We ran r2SCAN with HSE06 band edges on Al incorporated on the Ga sublattice in hexagonal GaN (at the defect's most favorable μ limit) and found that its formation energy in the 0 charge state with the Fermi level at the valence band maximum is -0.05 eV. When interstitial P in tetragonal BeLiP (P4/nmm) (at the defect's most favorable μ limit) is calculated with r2SCAN with HSE06 band edges, the formation energy in the +1 charge state with the Fermi level at the valence band maximum is 2.67 eV, the formation energy in the 0 charge state with the Fermi level at the valence band maximum is 3.58 eV and the formation energy in the -1 charge state with the Fermi level at the valence band maximum is 4.22 eV. We ran r2SCAN+rVV10 with HSE06 band edges on a H interstitial in orthorhombic Bi2SSe2 (Pnma) (at the defect's most favorable μ limit) and found that its formation energy in the +1 charge state with the Fermi level at the valence band maximum is -0.13 eV and its formation energy in the -1 charge state with the Fermi level at the valence band maximum is 2.56 eV. We ran r2SCAN with HSE06 band edges on F incorporated on the O sublattice in trigonal Ge3O8Si (P3_221) (6c site at fractional coordinates (0.19, 0.55, 0.92), growth optimized for forming this defect) and found that its formation energy in the +1 charge state with the Fermi level at the valence band maximum is -2.45 eV, its formation energy in the 0 charge state with the Fermi level at the valence band maximum is 1.93 eV and its formation energy in the -1 charge state with the Fermi level at the valence band maximum is 5.51 eV. When the S vacancy in hexagonal KNbS2 (P6_3/mmc) (at the defect's most favorable μ limit) is calculated with r2SCAN with HSE06 band edges, the formation energy in the 0 charge state with the Fermi level at the valence band maximum is 1.92 eV, the formation energy in the -1 charge state with the Fermi level at the valence band maximum is 2.93 eV and the formation energy in the -2 charge state with the Fermi level at the valence band maximum is 4.51 eV. When Dy incorporated on the Sr sublattice in tetragonal CuGaO3SSr2 (P4/nmm) (2c site at fractional coordinates (0.25, 0.25, 0.18), growth optimized for forming this defect) is calculated with r2SCAN with HSE06 band edges, the formation energy in the +1 charge state with the Fermi level at the valence band maximum is 0.44 eV and the formation energy in the 0 charge state with the Fermi level at the valence band maximum is 2.48 eV. When vanadium incorporated on the Ta sublattice in monoclinic Ca4O9Ta2 (P2_1/c) (4e site, x = 0.17, y = 0.51, z = 0.34, in the growth limit that most favours the defect) is calculated with r2SCAN with HSE06 band edges (remark: further charges may be stable), the formation energy in the 0 charge state with the Fermi level at the valence band maximum is 0.84 eV, the formation energy in the -1 charge state with the Fermi level at the valence band maximum is 4.18 eV, the formation energy in the -2 charge state with the Fermi level at the valence band maximum is 8.42 eV and the formation energy in the -3 charge state with the Fermi level at the valence band maximum is 13.65 eV. We ran r2SCAN with HSE06 band edges on the O vacancy in T-NbO4Y (at the defect's most favorable μ limit) (remark: further charges may be stable) and found that its formation energy in the +2 charge state with the Fermi level at the valence band maximum is -5.45 eV, its formation energy in the +1 charge state with the Fermi level at the valence band maximum is -2.21 eV and its formation energy in the 0 charge state with the Fermi level at the valence band maximum is 1.80 eV. We ran r2SCAN with HSE06 band edges on La incorporated on the Ca sublattice in triclinic CaGeO3 (P-1) (Wyckoff 2i, x = 0.24, y = 0.27, z = 0.49, growth conditions giving the defect its lowest formation energy) (remark: further charges may be stable) and found that its formation energy in the +1 charge state with the Fermi level at the valence band maximum is -3.46 eV. We ran r2SCAN+rVV10 with HSE06 band edges on F incorporated on the O sublattice in tetragonal IOTm (P4/nmm) (at the defect's most favorable μ limit) (remark: further charges may be stable) and found that its formation energy in the +1 charge state with the Fermi level at the valence band maximum is -2.94 eV and its formation energy in the -1 charge state with the Fermi level at the valence band maximum is 5.65 eV. We ran r2SCAN with HSE06 band edges on interstitial Mg in trigonal H6MgSr2 (P-3m1) (assuming phase equilibrium with the bulk decomposition products) (remark: further charges may be stable) and found that its formation energy in the +2 charge state with the Fermi level at the valence band maximum is -4.43 eV. When the O vacancy in cubic Lu2O7Sn2 (Fd-3m) (Wyckoff position 48f (0.41, 0.12, 0.12), at the chemical potential limit most favorable to the defect) is calculated with r2SCAN with HSE06 band edges (remark: further charges may be stable), the formation energy in the +2 charge state with the Fermi level at the valence band maximum is -3.89 eV, the formation energy in the +1 charge state with the Fermi level at the valence band maximum is -1.37 eV and the formation energy in the 0 charge state with the Fermi level at the valence band maximum is 0.98 eV.